According to r2SCAN, NiRhAl2 (P4/mmm) has a field gradient Vzz (Ni) of -0.40 ×10²¹ V/m², a field gradient's asymmetry (Ni) of 0.00, a quadrupole coupling size (Ni) of 1.57 MHz, a highest NQR line (Ni) of 0.785 MHz, a field gradient Vzz (Rh) of 2.65 ×10²¹ V/m² and a field gradient's asymmetry (Rh) of 0.00.